With HSE06 hybrid DFT, we obtain for the Zn3WN4 (001) surface [Pmn21] (N-terminated, with Zn3W beneath, from the bulk band edges) a surface EA of 4.40 eV.
Calculations on p-type conduction in Bi2Se2S [R-3m] with HSE06 + SOC yield a thermopower at 300 K for a doping level of 1e+18 cm⁻³ of 243 μV/K, a thermopower at 300 K for a doping level of 1e+19 cm⁻³ of 122 μV/K, a thermopower at 300 K for a doping level of 1e+20 cm⁻³ of 87 μV/K and a thermopower at 300 K for a doping level of 1e+21 cm⁻³ of 42 μV/K.
With MACE-MPA-0 (machine-learned potential), we obtain for Zr2TiMoSi4 [Pm] a ΔEf of -0.71 eV atom⁻¹.
Calculations on Sc2AgGa3 [P3m1] with r2SCAN meta-GGA yield a volume-normalized absorption cross section of a small nanosphere in water (400–700 nm) of 12 μm²/μm³ and a volume-normalized absorption cross section of a small nanosphere in water (700–1350 nm) of 3.4 μm²/μm³.
With r²SCAN+rVV10, we obtain for La4Rh3Bi8 [P-4m2] a density of states at the Fermi energy including spin-orbit interaction of 0.69 per eV per atom.
Calculations on Ba3La2(CO3)5F2 [C2/m] (at 300 K) with r2SCAN meta-GGA yield a phonon frequency at which cumulative κ_lat reaches 50% of the total of 40 cm^-1.
Calculations on CaLaV2O6 [Pm] with r²SCAN+U yield a single-crystal elastic constant C46 of -4.9 GPa.
With HSE06 hybrid DFT, we obtain for Rb3Pb2NpS6 [C2/m] a computed E_gap of 1.43 eV.
Calculations on ZrCu2Ge2 [I4/mmm] with r2SCAN meta-GGA yield a density of 7.84 g/cc, an energy above the convex hull of competing phases of 86 meV/atom, a cohesive energy per atom of 4.57 eV atom⁻¹ and a total density of states (TDOS) at EF of 0.31 per eV per atom.
Calculations on Rb2Li2PaSe4 [C2/m] with HSE06 hybrid DFT yield a computed minimum direct band gap of 2.27 eV.
With r²SCAN with HSE06 band edges, we obtain for GdB2 on AlGaAs2(001) (remark: this method failed its lab check; 4f levels left out) a ΦBn of 1.18 eV and a ΦBp of 0.56 eV.
Calculations on cadmium pyroniobate [C2/m] with MACE-MPA-0 (machine-learned potential) yield a lowest q = 0 optical phonon frequency ν_opt (minus sign if imaginary) of 52.89 cm^-1.
With r2SCAN meta-GGA, we obtain for NaCu3Ti4O12 [P-1] a density of 4.78 g/cc, an energy above the convex hull of competing phases of 79 meV/atom, a cohesive energy per atom of 5.59 eV atom⁻¹ and a total density of states (TDOS) at EF of 0.29 per eV per atom.
With DFT-LDA, we obtain for Zn3SnO [Pm-3m] (remark: without LO-TO splitting) a maximum zone-center phonon frequency (no LO-TO splitting) of 271 cm^-1.
Calculations on Ba7MnFe6F34 [C2/m] with HSE06 hybrid DFT yield a computed E_gap of 2.80 eV.
Calculations on Ga3ScO6 [R-3] with r²SCAN+D3(BJ)-ATM yield a static εr of 41.8.